monoclinic NiWO4 by Boltzmann equation in r²SCAN -> off-diagonal share of κ_lat at room temperature with the r2SCAN meta-GGA 3.32 %, average frequency-normalised phonon broadening at room temperature at the r2SCAN level 1.7 %